Computed values

Ti2Ni2GeSb in I-42d, 121Sb Mössbauer spectrum by r²SCAN => δ(Sb) relative to InSb 2.86 mm/s, Sb quadrupole coupling constant -0.94 mm/s, main component Vzz of the EFG tensor at Sb 2.14 ×10²¹ V/m², electric field gradient asymmetry η at the antimony nucleus 0.00
Y4SbSe3 in Cmmm, Sb-121 Moessbauer spectrometry by r²SCAN+rVV10 => δ(Sb) relative to InSb 1.78 mm/s, Sb quadrupole coupling constant -0.35 mm/s, main component Vzz of the EFG tensor at Sb 0.80 ×10²¹ V/m², electric field gradient asymmetry η at the antimony nucleus 0.86